Simulation summary

| Compound | Method | Cell volume (6 atoms) [Å³] |
|---|---|---|
| orthorhombic ruthenium diboride | MACE-MPA-0 (machine-learned potential) | 53.33 |